DFT results

r²SCAN+rVV10 predicts that La4GeSbTe2 [P2/m] has a volume of 33.4 Å³ per atom.